At the DFT-HSE06 level, RhTi$_{3}$ (Fm$\bar{3}$m, cubic) (remark: not the ground state) shows a bulk modulus of 156 GPa.
At the DFT-r2SCAN level, Sr3MgPtO6 (R-3c) (at 600 K) shows a lattice thermal conductivity along the a axis of 2.4 W/(m K), a lattice thermal conductivity along the b axis of 2.4 W/(m K) and a κ$_{L}$ along c of 3.4 W/(m K).
At the DFT-r2SCAN level, As$_{4}$Ir$_{3}$NiSr$_{2}$ (P$\bar{4}$m2, tetragonal) shows an arsenic 4p occupation number per atom of 3.7 and an occupied As 4p band centre relative to E$_{F}$ of -4.42 eV.
At the DFT-r2SCAN level, CuHf$_{3}$O (Cmcm, orthorhombic) shows an imaginary part of the dielectric constant due to interband transitions at 3 eV of 12 and an imaginary part of the dielectric constant due to interband transitions at 5 eV of 7.1.